## ErZnGa (space group P6$_3$/mmc)
r²SCAN results
remark: metallic, and in good metals electrons carry most of the heat
K/μ: 1.31
longitudinal sound velocity: 4.45 km/s
transverse speed of sound: 2.74 km/s
Debye sound velocity v$_D$: 3.02 km/s
Debye temperature θ$_D$: 335 K
minimum phonon thermal conductivity: 0.76 W/m-K